DFT results

TiMn4Al3 [P4/mmm]; r2SCAN meta-GGA; elastic shear modulus: 38.3 GPa; E: 101 GPa; Poisson's ratio: 0.32; density ρ: 5.10 g cm⁻³; bulk modulus B: 90.9 GPa; A^U: 63